* K3Pr2DyTe6 (C2/m): r2SCAN+rVV10 (remark: 4f levels left out) hull distance 3 meV/atom, ρ_calc 5.03 g/cm^3, ΔEf with SOC -1.651 eV/atom
* NiBi3 (Pnma): r2SCAN+rVV10 elastic constant C44 18.1 GPa, elastic constant C55 13.3 GPa
* Ta2CoB2 (Immm), (121)-oriented surface: r2SCAN meta-GGA vacuum work function 4.19 eV
* ZnSnBi2 (I-42d), +0.75% uniaxial deformation along [001]: DFT (PBEsol) volume per atom 34.2 Å³ per atom
* ZnCuAl (Ama2): rev-vdW-DF2 electronic density of states near the Fermi level (within about 0.2 eV) 0.156 states/eV per atom
* TiFeRuGe (F-43m): r2SCAN meta-GGA max. polar LO freq. 350 1/cm
* K2LiGdCl6 (Fm-3m): r2SCAN+rVV10 electric field gradient (EFG) Vzz at potassium nuclei 0.00 ×10²¹ V/m², electric field gradient (EFG) Vzz at lithium nuclei 0.00 ×10²¹ V/m², electric field gradient (EFG) Vzz at gadolinium nuclei 0.00 ×10²¹ V/m², electric field gradient (EFG) Vzz at chlorine nuclei 2.64 ×10²¹ V/m², EFG asymmetry parameter η at the Cl site 0.00, Cl quadrupolar coupling magnitude 5.22 MHz
* Mg2HgS3 (Fdd2), at 300 K: r2SCAN meta-GGA phonon frequency at which cumulative κ_lat reaches 50% of the total 26 1/cm, phonon frequency at which cumulative κ_lat reaches 90% of the total 150 1/cm
* ordered Mg0.5Zn0.5GeAs2 (Pc): r2SCAN meta-GGA (remark: without LO-TO splitting) top zone-centre optical mode 307 1/cm
* RbLuBeF6 (P2_1/m): r2SCAN meta-GGA computed VBM–CBM gap 7.89 eV
* BaPt3 (R-3m), -1.5% uniaxial deformation along [11-20]: DFT (PBEsol) electronic density of states near the Fermi level (within about 0.2 eV) 0.552 states/eV per atom, average vF 5.479 10⁵ m/s, ΔE vs. the undeformed cell 3.985 meV/atom, uniaxial stress (+ tensile, − compressive) -3.587 GPa
* CaCr2HfO6 (R3): r2SCAN+U elastic constant C15 5.4 GPa
* MoZn7 (Fm-3m): r2SCAN with the coupling to phonons r2SCAN Sommerfeld coefficient 6.55 mJ/(mol K²)
* YZrCu4 (P4/mmm): r2SCAN meta-GGA PDOS(EF) of yttrium 4d orbitals per eV per atom of Y 0.42, PDOS(EF) of zirconium 4d orbitals per eV per atom of Zr 0.71, PDOS(EF) of copper 3d orbitals per eV per atom of Cu 0.049
* Rb2AgGdCl6 (Fm-3m): r2SCAN+rVV10 spontaneous magnetization 0.27 T
* CeSCl (Pbca): r2SCAN+rVV10 computed VBM–CBM gap 0.76 eV